- CrRh$_5$Ir$_2$ intermetallic [I4/mmm, tetragonal], 193Ir Mössbauer spectrum: r²SCAN iridium isomer shift referenced to metallic iridium 0.56 mm/s
- Sc$_2$Ni$_{15}$Ir$_2$ intermetallic [R$\bar{3}$m, rhombohedral], 193Ir Mössbauer spectrum: r²SCAN iridium isomer shift referenced to metallic iridium 0.84 mm/s
- MnRhIr$_2$ intermetallic [P4/mmm, tetragonal], 193Ir Mössbauer spectrum: r²SCAN iridium isomer shift referenced to metallic iridium 0.63 mm/s
- TiIrPtAl intermetallic [I$\bar{4}$m2, tetragonal], 193Ir Mössbauer spectrum: r²SCAN iridium isomer shift referenced to metallic iridium 0.27 mm/s
- HfIrPdZn intermetallic [I$\bar{4}$m2, tetragonal], 193Ir Mössbauer spectrum: r²SCAN iridium isomer shift referenced to metallic iridium 0.50 mm/s
- HfTi2Ir2In3 [Amm2], 193Ir Mössbauer spectrum: r²SCAN iridium isomer shift referenced to metallic iridium 1.42 mm/s
- Ca$_2$IrZn$_3$Ga$_4$ intermetallic [P$\bar{4}$m2, tetragonal], 193Ir Mössbauer spectrum: r²SCAN iridium isomer shift referenced to metallic iridium 0.28 mm/s
- TiCoIrSn intermetallic [F$\bar{4}$3m, cubic], 193Ir Mössbauer spectrum: r²SCAN iridium isomer shift referenced to metallic iridium 0.26 mm/s, Mössbauer quadrupole splitting of iridium 0.00 mm/s